Q: What does LDA give for ordered MgS0.875Se0.125 (space group P3m1, trigonal)?
A: The unit-cell volume (16 atoms) is 355.9 Å³ and the volume per atom is 22.25 Å³.